Computed values

A random alloy of Ni2.25Nb0.75P in I-4, #82 was studied in r²SCAN (remark: The cell didn't keep the structure that is given, since its atoms moved up to 1.5 Å from their sites and it was strained by 15%, so its values are those of a distorted form), where its mixing energy equals 47.1 meV/atom, its interaction parameter equals 0.335 eV per shared site, its density equals 7.85 g/cm³ and its volume above Vegard's law equals 6.5 %.

A random alloy of Hf3Ge0.5Si1.5 in P4/mbm, #127 was studied in r²SCAN, where its mixing energy equals 1.2 meV/atom, its interaction parameter equals 0.016 eV per shared site, its density equals 11.24 g/cm³ and its volume above Vegard's law equals 0.0 %.

Within r²SCAN, a random alloy of Lu0.25Gd1.75O3 in Ia-3 is found to have a mixing energy of 3.8 meV/atom, an interaction parameter of 0.086 eV per shared site, a net spin moment of 0.00 μB/atom, a density of 7.86 g/cm³ and a volume above Vegard's law of 0.0 %.

A random alloy of MoS1.485Te0.515 in R3m was studied in r2SCAN+rVV10, where its mixing energy equals 21.6 meV/atom, its interaction parameter equals 0.169 eV per shared site, its density equals 5.62 g/cm³ and its volume above Vegard's law equals 3.8 %.